Computed values

CrS2 (chromium disulfide) (space group Pa-3)
functional: DFT (LDA)
net moment: 0.68 μB/atom

SnSi2Ge3 (space group P2_1), neutral Ge vacancy (next to 3 Si and 1 Sn), 24-atom simulation cell
functional: HISS
density of states within about 0.4 eV of the Fermi level: 0.136 states/eV per atom

MoIr8 (space group I4/mmm)
functional: DFT-PBEsol
elastic constant C33: 619.1 GPa
elastic constant C44: 284.1 GPa
Poisson's ratio (Hill average): 0.239
longitudinal speed of sound in a polycrystal: 5.700 km/s
transverse speed of sound in a polycrystal: 3.337 km/s
elastic Debye temperature: 455.6 K

Cs2TiGe3O9 (space group P63/m), at 600 K
functional: DFT-r2SCAN
lattice thermal conductivity (a): 1.1 W/(m K)
lattice thermal conductivity (b): 1.1 W/(m K)
lattice thermal conductivity (c): 1.6 W/(m K)